monoclinic Ga$_{4}$La$_{3}$Si$_{4}$ (C2/m, no. 12) was studied in r²SCAN, where its number of electrons in occupied 4p states per Ga atom equals 2.2, its barycentre of the filled part of the Ga 4p band referenced to the Fermi energy equals -3.95 eV, its number of electrons in occupied 3p states per Si atom equals 2.7 and its barycentre of the filled part of the Si 3p band referenced to the Fermi energy equals -3.61 eV. Within r2SCAN+U, orthorhombic Cu$_{2}$F$_{2}$O (Ibam, no. 72) is found to have a number of electrons in occupied 3d states per Cu atom of 9.2, a Cu 3d-band center vs. VBM (occupied states) of -3.02 eV, a number of electrons in occupied 2p states per O atom of 5.1, an O 2p-band center vs. VBM (occupied states) of -3.03 eV, a number of electrons in occupied 2p states per F atom of 5.7 and a F 2p-band center vs. VBM (occupied states) of -3.20 eV. orthorhombic CuScSe$_{2}$ (Pnma, no. 62) was studied in r²SCAN, where its number of electrons in occupied 3d states per Cu atom equals 9.8, its Cu 3d-band center vs. VBM (occupied states) equals -2.20 eV, its number of electrons in occupied 3d states per Sc atom equals 1.7, its number of electrons in occupied 4p states per Se atom equals 4.8 and its Se 4p-band center vs. VBM (occupied states) equals -3.32 eV. Within r2SCAN+rVV10, CsK2AgI4 (Cmcm) is found to have a number of electrons in occupied 5p states per I atom of 5.7 and an I 5p-band center vs. VBM (occupied states) of -1.06 eV. monoclinic Cu$_{2}$HgS$_{3}$SnTe (Cm, no. 8) was studied in r²SCAN, where its number of electrons in occupied 5p states per Sn atom equals 2.0, its number of electrons in occupied 5s states per Te atom equals 1.8, its barycentre of the filled part of the Te 5s band referenced to the Fermi energy equals -11.76 eV, its number of electrons in occupied 5p states per Te atom equals 4.6, its barycentre of the filled part of the Te 5p band referenced to the Fermi energy equals -3.15 eV and its number of electrons in occupied 3p states per S atom equals 4.8. monoclinic B$_{5}$Ru$_{3}$Sr$_{2}$ (C2, no. 5) was studied in r²SCAN, where its number of electrons in occupied 4d states per Ru atom equals 7.3, its barycentre of the filled part of the Ru 4d band referenced to the Fermi energy equals -3.14 eV, its number of electrons in occupied 2p states per B atom equals 2.5 and its barycentre of the filled part of the B 2p band referenced to the Fermi energy equals -3.94 eV. Within r²SCAN, orthorhombic Rh$_{6}$YZn$_{5}$ (Immm, no. 71) is found to have a number of electrons in occupied 4d states per Y atom of 2.4, a barycentre of the filled part of the Y 4d band referenced to the Fermi energy of -2.80 eV, a number of electrons in occupied 4d states per Rh atom of 8.6, a barycentre of the filled part of the Rh 4d band referenced to the Fermi energy of -1.98 eV, a number of electrons in occupied 3d states per Zn atom of 10 and a barycentre of the filled part of the Zn 3d band referenced to the Fermi energy of -6.77 eV. monoclinic GeS$_{2}$Se$_{3}$Y$_{6}$ (C2/m, no. 12) was studied in r²SCAN, where its number of electrons in occupied 4d states per Y atom equals 2.1, its number of electrons in occupied 4s states per Ge atom equals 1.3, its barycentre of the filled part of the Ge 4s band referenced to the Fermi energy equals -8.91 eV, its number of electrons in occupied 4p states per Ge atom equals 3.2, its barycentre of the filled part of the Ge 4p band referenced to the Fermi energy equals -2.33 eV and its number of electrons in occupied 4p states per Se atom equals 4.7. Within r²SCAN, NbMn3Rh4 (P4/mmm) is found to have a number of electrons in occupied 4d states per Nb atom of 4.0, a barycentre of the filled part of the Nb 4d band referenced to the Fermi energy of -3.44 eV, a number of electrons in occupied 3d states per Mn atom of 5.5, a barycentre of the filled part of the Mn 3d band referenced to the Fermi energy of -2.82 eV, a number of electrons in occupied 4d states per Rh atom of 8.4 and a barycentre of the filled part of the Rh 4d band referenced to the Fermi energy of -2.92 eV. trigonal F$_{2}$O$_{6}$S$_{2}$Zn (P$\bar{3}$, no. 147) was studied in r2SCAN+rVV10, where its number of electrons in occupied 2p states per F atom equals 5.4 and its F 2p-band center vs. VBM (occupied states) equals -4.86 eV. Within r2SCAN+rVV10, tetragonal Au$_{4}$Ba$_{2}$Bi$_{3}$Sn (P$\bar{4}$m2, no. 115) is found to have a number of electrons in occupied 5p states per Ba atom of 6.0, a barycentre of the filled part of the Ba 5p band referenced to the Fermi energy of -14.04 eV, a number of electrons in occupied 5d states per Au atom of 9.7, a barycentre of the filled part of the Au 5d band referenced to the Fermi energy of -4.77 eV, a number of electrons in occupied 5s states per Sn atom of 1.7 and a barycentre of the filled part of the Sn 5s band referenced to the Fermi energy of -7.08 eV. rhombohedral Rh$_{4}$SnY$_{3}$ (R$\bar{3}$m, no. 166) was studied in r²SCAN, where its number of electrons in occupied 5p states per Sn atom equals 2.7 and its barycentre of the filled part of the Sn 5p band referenced to the Fermi energy equals -3.70 eV. C7H8O2 (P21/c) was studied in r2SCAN+rVV10, where its number of electrons in occupied 2p states per C atom equals 2.7, its C 2p-band center vs. VBM (occupied states) equals -4.19 eV, its number of electrons in occupied 1s states per H atom equals 0.7, its H 1s-band center vs. VBM (occupied states) equals -5.24 eV, its number of electrons in occupied 2p states per O atom equals 4.4 and its O 2p-band center vs. VBM (occupied states) equals -3.32 eV. Within r²SCAN, orthorhombic Ga$_{2}$NTa$_{4}$ (Pbam, no. 55) is found to have a number of electrons in occupied 2p states per N atom of 4.0 and a barycentre of the filled part of the N 2p band referenced to the Fermi energy of -6.62 eV. tetragonal Rb$_{3}$CmF$_{8}$ (I4/mmm, no. 139) was studied in r²SCAN, where its number of electrons in occupied 4p states per Rb atom equals 6.0, its Rb 4p-band center vs. VBM (occupied states) equals -6.95 eV, its per-atom curium 6d orbital population (occupied states) equals 1.2, its center of gravity of occupied Cm 6d states relative to the valence band edge E$_{v}$ equals -2.70 eV, its per-atom curium 5f orbital population (occupied states) equals 6.5 and its center of gravity of occupied Cm 5f states relative to the valence band edge E$_{v}$ equals -2.04 eV. tetragonal AgCl$_{4}$Fr$_{5}$ (I4/mmm, no. 139) was studied in r2SCAN+rVV10, where its number of electrons in occupied 4d states per Ag atom equals 10, its Ag 4d-band center vs. VBM (occupied states) equals -3.55 eV, its number of electrons in occupied 3p states per Cl atom equals 5.8 and its Cl 3p-band center vs. VBM (occupied states) equals -3.40 eV. Within r²SCAN, hexagonal Li$_{2}$Pt (P6/mmm, no. 191) is found to have a number of electrons in occupied 5d states per Pt atom of 9.4 and a barycentre of the filled part of the Pt 5d band referenced to the Fermi energy of -2.86 eV. Within r2SCAN+rVV10, monoclinic F$_{10}$I$_{6}$Rb$_{6}$Sn$_{5}$ (C2/m, no. 12) is found to have a number of electrons in occupied 4p states per Rb atom of 6.0, a Rb 4p-band center vs. VBM (occupied states) of -10.26 eV, a number of electrons in occupied 5s states per Sn atom of 1.7, a Sn 5s-band center vs. VBM (occupied states) of -4.66 eV, a number of electrons in occupied 5p states per Sn atom of 1.1 and a Sn 5p-band center vs. VBM (occupied states) of -3.56 eV. Within r²SCAN, orthorhombic AuEu$_{2}$In$_{4}$Pd (Amm2, no. 38) is found to have a number of electrons in occupied 5d states per Eu atom of 1.6, a barycentre of the filled part of the Eu 5d band referenced to the Fermi energy of -2.95 eV, a number of electrons in occupied 4f states per Eu atom of 6.9, a barycentre of the filled part of the Eu 4f band referenced to the Fermi energy of -0.31 eV, a number of electrons in occupied 4d states per Pd atom of 9.3 and a barycentre of the filled part of the Pd 4d band referenced to the Fermi energy of -3.18 eV. Within r²SCAN, La2Ni3AgSi4 (P-4m2) is found to have a number of electrons in occupied 5d states per La atom of 2.4, a barycentre of the filled part of the La 5d band referenced to the Fermi energy of -2.78 eV, a number of electrons in occupied 4f states per La atom of 0.2, a barycentre of the filled part of the La 4f band referenced to the Fermi energy of -1.96 eV, a number of electrons in occupied 3d states per Ni atom of 8.8 and a barycentre of the filled part of the Ni 3d band referenced to the Fermi energy of -2.08 eV. SrYIn (Pnma) was studied in r²SCAN, where its number of electrons in occupied 4d states per Y atom equals 1.9, its Y 4d-band center vs. VBM (occupied states) equals -1.25 eV, its number of electrons in occupied 5s states per In atom equals 1.4, its In 5s-band center vs. VBM (occupied states) equals -5.31 eV, its number of electrons in occupied 5p states per In atom equals 3.2 and its In 5p-band center vs. VBM (occupied states) equals -1.11 eV. tetragonal GePd$_{2}$ (I4/mmm, no. 139) was studied in r²SCAN, where its number of electrons in occupied 4d states per Pd atom equals 9.3, its barycentre of the filled part of the Pd 4d band referenced to the Fermi energy equals -3.67 eV, its number of electrons in occupied 4s states per Ge atom equals 1.4, its barycentre of the filled part of the Ge 4s band referenced to the Fermi energy equals -9.56 eV, its number of electrons in occupied 4p states per Ge atom equals 2.7 and its barycentre of the filled part of the Ge 4p band referenced to the Fermi energy equals -4.36 eV. orthorhombic CaGe$_{2}$La$_{3}$ (Pmc2$_{1}$, no. 26) was studied in r²SCAN, where its number of electrons in occupied 4p states per Ge atom equals 3.2 and its barycentre of the filled part of the Ge 4p band referenced to the Fermi energy equals -1.80 eV. orthorhombic CrIrNiW (Pmmm, no. 47) was studied in r²SCAN, where its number of electrons in occupied 5d states per W atom equals 4.9, its barycentre of the filled part of the W 5d band referenced to the Fermi energy equals -3.39 eV, its number of electrons in occupied 3d states per Cr atom equals 5.1, its barycentre of the filled part of the Cr 3d band referenced to the Fermi energy equals -2.21 eV, its number of electrons in occupied 3d states per Ni atom equals 8.7 and its barycentre of the filled part of the Ni 3d band referenced to the Fermi energy equals -2.45 eV. Within r²SCAN, monoclinic Ag$_{3}$GaS$_{3}$ (P2$_{1}$/c, no. 14) is found to have a number of electrons in occupied 4d states per Ag atom of 9.8, an Ag 4d-band center vs. VBM (occupied states) of -3.57 eV, a number of electrons in occupied 4s states per Ga atom of 1.0, a Ga 4s-band center vs. VBM (occupied states) of -8.10 eV, a number of electrons in occupied 4p states per Ga atom of 1.7 and a number of electrons in occupied 3p states per S atom of 4.8. Within r²SCAN, monoclinic CeN$_{3}$Nb (P2$_{1}$/m, no. 11) is found to have a number of electrons in occupied 5d states per Ce atom of 1.6, a Ce 5d-band center vs. VBM (occupied states) of -2.95 eV, a number of electrons in occupied 4f states per Ce atom of 1.0, a Ce 4f-band center vs. VBM (occupied states) of -1.26 eV, a number of electrons in occupied 4d states per Nb atom of 3.0 and a Nb 4d-band center vs. VBM (occupied states) of -3.36 eV. orthorhombic Ag$_{5}$InY$_{6}$ (Cmmm, no. 65) was studied in r²SCAN, where its number of electrons in occupied 5p states per In atom equals 2.8 and its barycentre of the filled part of the In 5p band referenced to the Fermi energy equals -1.91 eV. Within r2SCAN+U, orthorhombic BFe$_{3}$O$_{5}$ (Pbam, no. 55) is found to have a number of electrons in occupied 3d states per Fe atom of 6.0, a Fe 3d-band center vs. VBM (occupied states) of -4.49 eV, a number of electrons in occupied 2p states per B atom of 1.0, a B 2p-band center vs. VBM (occupied states) of -6.35 eV, a number of electrons in occupied 2p states per O atom of 5.1 and an O 2p-band center vs. VBM (occupied states) of -4.59 eV. calcium sulfite hemihydrate (Ca$_{2}$(SO$_{3}$)$_{2}$·H$_{2}$O) was studied in r²SCAN, where its number of electrons in occupied 1s states per H atom equals 0.4, its H 1s-band center vs. VBM (occupied states) equals -7.55 eV, its number of electrons in occupied 3p states per S atom equals 2.1, its S 3p-band center vs. VBM (occupied states) equals -5.22 eV, its number of electrons in occupied 2p states per O atom equals 5.0 and its O 2p-band center vs. VBM (occupied states) equals -3.49 eV. Within r²SCAN, hexagonal F$_{10}$Gd$_{3}$Rb (P6$_{3}$mc, no. 186) is found to have a number of electrons in occupied 2p states per F atom of 5.6 and a F 2p-band center vs. VBM (occupied states) of -1.53 eV. Within r²SCAN, hexagonal CuScSi (P6$_{3}$mc, no. 186) is found to have a number of electrons in occupied 3d states per Sc atom of 2.0, a barycentre of the filled part of the Sc 3d band referenced to the Fermi energy of -2.64 eV, a number of electrons in occupied 3d states per Cu atom of 9.7, a barycentre of the filled part of the Cu 3d band referenced to the Fermi energy of -3.98 eV, a number of electrons in occupied 3p states per Si atom of 3.5 and a barycentre of the filled part of the Si 3p band referenced to the Fermi energy of -3.24 eV. Within r²SCAN, monoclinic Hg$_{2}$K$_{2}$ORb$_{2}$ (C2/m, no. 12) is found to have a number of electrons in occupied 4p states per Rb atom of 5.9, a barycentre of the filled part of the Rb 4p band referenced to the Fermi energy of -12.50 eV, a number of electrons in occupied 3p states per K atom of 5.9, a barycentre of the filled part of the K 3p band referenced to the Fermi energy of -15.49 eV, a number of electrons in occupied 5d states per Hg atom of 10 and a barycentre of the filled part of the Hg 5d band referenced to the Fermi energy of -7.55 eV.